{"compound": "NaLiCeBr6", "space_group": "P-31c", "method": "r2SCAN+rVV10 shifted to the HSE06 gap", "static refractive index n(0)": 1.95, "clamped-ion dielectric permittivity ε(∞)": 3.81, "optical constant n at 589 nm": 2.10, "birefringence in the long-wavelength limit": 0.028, "birefringence at a wavelength of 589 nm": 0.039, "direct optical absorption onset E_onset at 1 μm⁻¹ [eV]": 2.72}
{"compound": "Hf2ZrPd4Sb4", "space_group": "I-42m, tetragonal", "system": "conduction electrons", "method": "HSE06+SOC", "maximum PF/τ at room temperature [×10¹⁰ W/(m K² s)]": 16, "maximum PF/τ at 600 K [×10¹⁰ W/(m K² s)]": 48, "maximum PF/τ at 900 K [×10¹⁰ W/(m K² s)]": 80}
{"compound": "Fe2Pt2O7", "space_group": "Fd-3m, cubic", "method": "r2SCAN+U", "electron occupation of the 3d subshell per iron atom": 5.6, "mean energy of the filled iron 3d states measured from the valence band edge [eV]": -6.39, "electron occupation of the 5d subshell per platinum atom": 7.6, "mean energy of the filled platinum 5d states measured from the valence band edge [eV]": -3.62, "electron occupation of the 2p subshell per oxygen atom": 5.0, "mean energy of the filled oxygen 2p states measured from the valence band edge [eV]": -3.75}
{"compound": "SrInF5", "space_group": "C2/c, monoclinic", "method": "r2SCAN meta-GGA", "volume per atom [Å³ per atom]": 13}